Computed values

ScNi6Ge4 (P-6m2)
functional: r2SCAN meta-GGA
K_0: 169 GPa

marcasite-type OsAs₂
functional: HSE06 hybrid DFT
computed minimum direct band gap: 1.63 eV

Ag2CuAsO4 (P1), N on O's site, site 1a at 0.09 0.26 0.26
functional: r2SCAN with HSE06 band edges
number of unpaired spins in charge state 0: 1
number of unpaired spins in charge state -1: 0.00

LuAl (Pm-3m)
functional: GGA-PBEsol
average volume per atom: 20.8 Å^3/atom